DFT results

crystal & symmetry & system & theory & remark & result \\
\hline
LaSiBO5 & P31 & Si vacancy, in the growth that favours it most & r2SCAN with HSE06 band edges & - & defect formation energy ΔH$_D$,q (q = +2, E$_F$ = E$_V$) 2.38 eV; defect formation energy ΔH$_D$,q (q = +1, E$_F$ = E$_V$) 3.63 eV; defect formation energy ΔH$_D$,q (q = 0, E$_F$ = E$_V$) 4.87 eV; defect formation energy ΔH$_D$,q (q = -1, E$_F$ = E$_V$) 7.15 eV; defect formation energy ΔH$_D$,q (q = -3, E$_F$ = E$_V$) 13.05 eV; defect formation energy ΔH$_D$,q (q = -4, E$_F$ = E$_V$) 16.00 eV \\
Mg$_2$Ti$_3$O$_8$ & P6$_3$mc, hexagonal & lithium atom occupying a magnesium lattice site (LiMg), Wyckoff 2b, x = 1/3, y = 2/3, z = 0, at the chemical potential limit most favourable to the defect & r2SCAN with HSE06 band edges & - & defect formation energy ΔH$_D$,q (q = -1, E$_F$ = E$_V$) 2.63 eV \\
HgCdO2 & C2/m & O vacancy, in equilibrium with the phases into which the crystal would decompose & r2SCAN with HSE06 band edges & further charges may be stable; The perfect crystal gains by a distortion that a defect or a carrier set off in another calculation, so it is probably unstable at 0 K, and these numbers are for the undistorted form & defect formation energy ΔH$_D$,q (q = +1, E$_F$ = E$_V$) 0.10 eV; defect formation energy ΔH$_D$,q (q = 0, E$_F$ = E$_V$) 0.81 eV \\
Ruddlesden-Popper Ba$_2$SnO$_4$ & - & oxygen-site vacancy (VO), lattice site 4e (0, 0, 0.16), growth environment where the defect forms most readily & r2SCAN with HSE06 band edges & further charges may be stable & defect formation energy ΔH$_D$,q (q = +2, E$_F$ = E$_V$) -4.03 eV; defect formation energy ΔH$_D$,q (q = +1, E$_F$ = E$_V$) -1.46 eV; defect formation energy ΔH$_D$,q (q = 0, E$_F$ = E$_V$) 1.33 eV \\
Y$_2$S$_3$ & Pnma, orthorhombic & hydrogen interstitial (H$_\text{i}$), growth conditions giving the lowest defect formation energy & r2SCAN with HSE06 band edges & - & defect formation energy ΔH$_D$,q (q = +1, E$_F$ = E$_V$) 0.05 eV; defect formation energy ΔH$_D$,q (q = -1, E$_F$ = E$_V$) 2.50 eV \\
cotunnite HfO$_2$ & - & carbon atom occupying an oxygen lattice site (CO), 4c site (0.48, 0.25, 0.84), most favorable growth conditions for this defect & r2SCAN with HSE06 band edges & - & defect formation energy ΔH$_D$,q (q = +4, E$_F$ = E$_V$) -5.52 eV; defect formation energy ΔH$_D$,q (q = +3, E$_F$ = E$_V$) -3.46 eV; defect formation energy ΔH$_D$,q (q = -1, E$_F$ = E$_V$) 6.69 eV; defect formation energy ΔH$_D$,q (q = -2, E$_F$ = E$_V$) 9.90 eV \\
Ga$_5$As$_3$S$_3$ & Pmm2, orthorhombic & fluorine atom occupying a sulfur lattice site (FS), 1b lattice site, (x, y, z) = (0, 0.5, 0.8), growth limit where this defect forms most easily & r2SCAN with HSE06 band edges & - & defect formation energy ΔH$_D$,q (q = +1, E$_F$ = E$_V$) -0.19 eV; defect formation energy ΔH$_D$,q (q = -1, E$_F$ = E$_V$) 2.48 eV; defect formation energy ΔH$_D$,q (q = -2, E$_F$ = E$_V$) 4.52 eV \\
ordered Ga$_{0.125}$Al$_{0.875}$N & Cm, monoclinic & hydrogen interstitial (H$_\text{i}$), growth conditions giving the lowest defect formation energy & r2SCAN with HSE06 band edges & - & defect formation energy ΔH$_D$,q (q = +1, E$_F$ = E$_V$) -0.17 eV; defect formation energy ΔH$_D$,q (q = 0, E$_F$ = E$_V$) 3.63 eV; defect formation energy ΔH$_D$,q (q = -1, E$_F$ = E$_V$) 6.00 eV \\
LiTaO$_3$ & Pnma, orthorhombic & tantalum-on-lithium antisite defect (TaLi), growth conditions giving the lowest defect formation energy & r2SCAN with HSE06 band edges & further charges may be stable & defect formation energy ΔH$_D$,q (q = +4, E$_F$ = E$_V$) -12.16 eV; defect formation energy ΔH$_D$,q (q = +3, E$_F$ = E$_V$) -9.03 eV; defect formation energy ΔH$_D$,q (q = +2, E$_F$ = E$_V$) -5.39 eV \\
Na$_3$AgO$_2$ & Ibam, orthorhombic & strontium atom occupying a silver lattice site (SrAg), growth conditions giving the lowest defect formation energy & r2SCAN with HSE06 band edges & - & defect formation energy ΔH$_D$,q (q = +1, E$_F$ = E$_V$) 1.06 eV; defect formation energy ΔH$_D$,q (q = 0, E$_F$ = E$_V$) 3.13 eV \\
antifluorite Na$_2$S & Fm$\bar{3}$m, cubic & sulfur-site vacancy (VS), growth conditions giving the lowest defect formation energy & r2SCAN with HSE06 band edges & further charges may be stable & defect formation energy ΔH$_D$,q (q = +2, E$_F$ = E$_V$) -3.24 eV; defect formation energy ΔH$_D$,q (q = +1, E$_F$ = E$_V$) -1.77 eV; defect formation energy ΔH$_D$,q (q = 0, E$_F$ = E$_V$) 0.81 eV \\
LaCuTeS & P2$_1$/c, monoclinic & zirconium atom occupying a lanthanum lattice site (ZrLa), growth conditions giving the lowest defect formation energy & r2SCAN with HSE06 band edges & further charges may be stable & defect formation energy ΔH$_D$,q (q = +1, E$_F$ = E$_V$) 0.61 eV; defect formation energy ΔH$_D$,q (q = -1, E$_F$ = E$_V$) 2.89 eV \\
marcasite FeS2 & Pnnm & Se on S's site, in the growth that favours it most & r2SCAN with HSE06 band edges & - & defect formation energy ΔH$_D$,q (q = 0, E$_F$ = E$_V$) 0.25 eV \\
Ba$_2$P$_2$S$_6$ & P2$_1$/c, monoclinic & phosphorus-site vacancy (VP), growth conditions giving the lowest defect formation energy & r2SCAN+rVV10 with HSE06 band edges & - & defect formation energy ΔH$_D$,q (q = +3, E$_F$ = E$_V$) -0.24 eV; defect formation energy ΔH$_D$,q (q = +2, E$_F$ = E$_V$) -0.19 eV; defect formation energy ΔH$_D$,q (q = +1, E$_F$ = E$_V$) -0.35 eV; defect formation energy ΔH$_D$,q (q = 0, E$_F$ = E$_V$) 2.17 eV; defect formation energy ΔH$_D$,q (q = -1, E$_F$ = E$_V$) 4.14 eV \\
AlVO$_4$ & C2/m, monoclinic & aluminum self-interstitial (Al$_\text{i}$), growth conditions giving the lowest defect formation energy & r2SCAN with HSE06 band edges & - & defect formation energy ΔH$_D$,q (q = +3, E$_F$ = E$_V$) -3.86 eV; defect formation energy ΔH$_D$,q (q = +2, E$_F$ = E$_V$) -1.69 eV; defect formation energy ΔH$_D$,q (q = +1, E$_F$ = E$_V$) 0.99 eV; defect formation energy ΔH$_D$,q (q = 0, E$_F$ = E$_V$) 3.69 eV \\
YSbSe$_3$ & P2$_1$/m, monoclinic & selenium-site vacancy (VSe), lattice site 2e (0.42, 0.25, 0.34), growth environment where the defect forms most readily & r2SCAN+rVV10 with HSE06 band edges & further charges may be stable & defect formation energy ΔH$_D$,q (q = +2, E$_F$ = E$_V$) 0.88 eV; defect formation energy ΔH$_D$,q (q = +1, E$_F$ = E$_V$) 1.40 eV; defect formation energy ΔH$_D$,q (q = 0, E$_F$ = E$_V$) 1.93 eV; defect formation energy ΔH$_D$,q (q = -1, E$_F$ = E$_V$) 2.96 eV; defect formation energy ΔH$_D$,q (q = -2, E$_F$ = E$_V$) 4.59 eV \\